With HSE06, on the structure from r²SCAN, of the electrons alone, at long wavelengths, we obtain for brannerite-type MgV2O6 an optical birefringence from the HSE06 hybrid functional of 0.303 and a refractive index n (HSE06) of 2.077.